First-principles data

DFT-r2SCAN gives Mn12Ge5 (R32) a redness a* less yellowness b* of -3.6. DFT-r2SCAN gives Cr5Se6S2 (P-3m1) a redness a* less yellowness b* of -2.9.